crystal; space group; theory; remark; enthalpy of formation [eV atom⁻¹]
tetragonal Co5Rh; #123; TM; doubtful: it includes the strain energy of another functional's geometry; 0.1